| compound | symmetry | theory | result |
|---|---|---|---|
| tetragonal Ge1 O3 Ti1 | P4mm | optB88-vdW | volume of the conventional unit cell (5 atoms) 64.73 Å³ |
| tetragonal Au2 Cu1 Ni1 | P4/mmm | DFT (r2SCAN) | unit cell volume 56.76 Å³; number of atoms in the cell 4 |
| cubic Ir3 W1 | Pm-3m | DFT (r2SCAN) | unit-cell volume 58.28 Å³; number of atoms in the cell 4 |
| tetragonal Cl4 H8 Si5 | I-4 | r²SCAN+D4 | unit cell volume (Z = 2) 581.1 Å³ |
| monoclinic Al1 I5 Mg2 Te1 | Cm | r²SCAN+rVV10 | unit cell volume 718.2 Å³; number of formula units Z 2 |
| tetragonal Cd4 S1 Se1 Te2 | I-4 | DFT (r2SCAN) | unit cell volume 495.0 Å³; number of formula units Z 2 |
| monoclinic Co3 Ir1 | P2_1/m | DFT (r2SCAN) | unit cell volume 94.88 Å³; number of atoms in the cell 8 |
| Sr8Pt2PdAu | P-1 | GAM | unit cell volume (12 atoms) 492.6 Å³ |